Computed values

Formula & Space group & Theory & Result \\
\hline
Sn2Ni3Ti2 & R3m & DFT (PBE) & unit cell volume (hexagonal axes, 21 atoms) 331.0 Å³ \\
Ga2Sn2Bi & P4/mbm & DFT (PBEsol) & unit cell volume (Z = 2) 242.2 Å³ \\
Sc3Te4 & C2/m & DFT (PBEsol) & unit cell volume (14 atoms) 385.0 Å³; volume per atom 27.50 Å³ \\
MgH2F4 & P2_1/c & rev-vdW-DF2 & unit cell volume (14 atoms) 136.5 Å³; volume per atom 9.750 Å³ \\
Nb2CaO4 & Pmc2_1 & DFT (r2SCAN) & unit cell volume (14 atoms) 176.4 Å³ \\
HgSe & Cmc21 & DFT (PBEsol) & unit cell volume (8 atoms) 230.9 Å³ \\
Sn2Zr2S7Se & Pm & r²SCAN+rVV10 & unit cell volume 283.4 Å³; number of formula units Z 1 \\
PbRb4P2 & R-3m & DFT (r2SCAN) & unit cell volume (hexagonal axes) 913.5 Å³; number of atoms in the cell 21 \\